First-principles data

Formula	Space group	System	Functional	Photon energy at which absorption reaches 1 per μm with spin-orbit coupling [eV]
Zn6Ge3Se5S7	Cm, no. 8	gap: HSE06, wavelength: 589, thickness: 500	r²SCAN with spin-orbit coupling, by independent particles and with the shift to HSE06's gap, where absorption reaches 1 per μm	3.06